{"formula": "Gd3AlCrS7", "sg": "P1", "xc": "r2SCAN meta-GGA", "V/N [Å3/atom]": 21.0}
{"formula": "Hf3TaB4", "sg": "Pm", "xc": "r2SCAN meta-GGA", "ε2 at 3 eV excluding the intraband (Drude) term": 14, "ε2 at 5 eV excluding the intraband (Drude) term": 9.7}
{"formula": "Sn2PtS6", "sg": "C2/m", "xc": "revPBE0+SOC", "calculated E_gap [eV]": 2.32}
{"formula": "MnMoO3(SeO3)·H2O", "sg": "P-1", "xc": "r2SCAN+U", "Pugh's ratio B/G": 1.89, "speed of longitudinal sound waves [km s⁻¹]": 4.73, "transverse sound velocity [km s⁻¹]": 2.63, "mean acoustic wave velocity [km s⁻¹]": 2.93, "Debye temperature θD [K]": 382, "κph,min [W m-1 K-1]": 1.1}
{"formula": "ordered MgSiAs1.5P0.5", "sg": "C2", "case": "O-for-As substitution (O_As), position 2a, x/a = 0, y/b = 0.7, z/c = 0", "xc": "HSE06 hybrid DFT", "donor level (0/+) above Ev [eV]": 1.02, "donor level (0/+) below Ec [eV]": 0.82, "acceptor level (-/0) above Ev [eV]": 1.04, "acceptor level (-/0) below Ec [eV]": 0.79}
{"formula": "La2Ni3IrSn4", "sg": "P-4m2", "xc": "r2SCAN meta-GGA", "C11 [GPa]": 168, "C12 [GPa]": 56.4, "C13 [GPa]": 91.0, "C33 [GPa]": 155, "C44 [GPa]": 36.4, "C66 [GPa]": 39.0}
{"formula": "ScHfPdCu", "sg": "F-43m", "xc": "r2SCAN meta-GGA", "E_form [eV atom⁻¹]": -0.45}
{"formula": "Sc6RuZn5", "sg": "Cmmm", "xc": "r2SCAN meta-GGA", "avg. Bader vol. (Sc) [Å^3]": 11.8, "avg. Bader vol. (Ru) [Å^3]": 28.4, "avg. Bader vol. (Zn) [Å^3]": 23.5}
{"formula": "LaSc3O6", "sg": "R3", "xc": "MACE-MPA-0 (machine-learned potential)", "B0 [GPa]": 136}
{"formula": "Sr6CaSn(BO3)6", "sg": "R-3", "xc": "r2SCAN meta-GGA", "remark": "without LO-TO splitting", "highest optical phonon frequency at Γ [cm-1]": 1347}
{"formula": "NbWSi", "sg": "Fmmm", "xc": "DFT (PBEsol)", "softest optical mode frequency at q = 0 (negative if unstable) [cm-1]": 103.4, "λ": 0.689, "mean free path of electrons at 300 K [nm]": 2.922}
{"formula": "Y6Al2CN", "sg": "Fm-3m", "xc": "r2SCAN meta-GGA", "per-atom electron population of the occupied N(2p) states": 4.2, "occupied N 2p band centre relative to EF [eV]": -3.79}
{"formula": "Ag2Mg3Br8", "sg": "C2/m", "xc": "r2SCAN+SOC", "SOC-induced valence-band spin splitting [meV]": 0.00, "valence-band spin-splitting coefficient α [eV Å]": 0.00, "conduction-band spin splitting [meV]": 0.00, "conduction band spin splitting parameter αc [eV Å]": 0.00}
{"formula": "Ti2MnAl3", "sg": "P63/mmc", "xc": "r2SCAN meta-GGA", "remark": "metallic, and in good metals electrons carry most of the heat", "Pugh's ratio B/G": 1.19, "speed of longitudinal sound waves [km s⁻¹]": 7.68, "transverse sound velocity [km s⁻¹]": 4.83, "mean acoustic wave velocity [km s⁻¹]": 5.32, "Debye temperature θD [K]": 633, "κph,min [W m-1 K-1]": 1.5}
{"formula": "hafnium oxide", "sg": "Pca21", "case": "Y–Sr defect pair (Y_Hf–Sr_Hf)", "xc": "PBE0", "remark": "the host may rearrange around Sr_Hf–Y_Hf(+1)", "donor level (0/+) above Ev [eV]": 1.02}
{"formula": "aluminum diboride", "sg": "P6/mmm", "case": "(10-11) facet, film 6.1 angstroms in thickness", "xc": "SCAN+rVV10", "mean density of states in a window of roughly ±0.2 eV centred on EF [states/eV per atom]": 0.274}
{"formula": "InGeSb2", "sg": "R-3m", "case": "using the InSnSb2 cell parameters", "xc": "HSE06 hybrid DFT", "softest optical mode frequency at q = 0 (negative if unstable) [cm-1]": 39.03}
{"formula": "Ho5Au2Bi", "sg": "I4/mcm", "xc": "r2SCAN meta-GGA", "C11 [GPa]": 102, "C12 [GPa]": 52.7, "C13 [GPa]": 54.5, "C33 [GPa]": 91.7, "C44 [GPa]": 41.5, "C66 [GPa]": 16.9}
{"formula": "3C-silicon carbide", "sg": "F-43m", "case": "B–B defect pair (B_C–B_C)", "xc": "HSE06 hybrid DFT", "association energy (EF at the VBM, energy released on pairing) [eV]": 0.81, "association energy (EF at midgap, energy released on pairing) [eV]": 0.16, "association energy (EF at the CBM, energy released on pairing) [eV]": -0.46, "association energy (neutral defects, energy released on pairing) [eV]": 1.05}
{"formula": "Cu2CdSiSe2S2", "sg": "Fmm2", "case": "at 300 K", "xc": "r2SCAN meta-GGA", "cubic anharmonic force as a percentage of the harmonic force at classical thermal displacements": 20, "percent of heat-carrying phonon scattering due to four-phonon processes": 17, "wave-like tunneling share of κL in percent": 3}
{"formula": "ScGaO3", "sg": "R-3", "case": "at a temperature of 300 K", "xc": "r2SCAN meta-GGA", "lattice component of thermal conductivity (κl) [W m-1 K-1]": 11, "lattice thermal conductivity κl in the absence of isotopic disorder [W m-1 K-1]": 11, "lattice thermal conductivity at a grain size of 100 nm [W m-1 K-1]": 6.8, "lattice thermal diffusivity [mm²/s]": 3.7, "constant-volume heat capacity [MJ/(m³ K)]": 2.96, "heat-capacity-weighted anharmonic phonon linewidth as a percentage of frequency": 2.2}
{"formula": "CaCu2", "sg": "C2/m", "xc": "r2SCAN meta-GGA", "lightness (L*)": 79, "CIELAB red-green coordinate a*": 3, "color parameter b*": 5, "C*": 6}
{"formula": "Cu2ZnSnS3Se", "sg": "P1", "xc": "PET-MAD-S 1.6 (machine-learned potential)", "remark": "without LO-TO splitting", "highest optical phonon frequency at Γ [cm-1]": 317}
{"formula": "U2SnN2", "sg": "I4/mmm", "xc": "r2SCAN meta-GGA", "net magnetization [T]": 0.36, "DOS spin polarization at EF [%]": 78}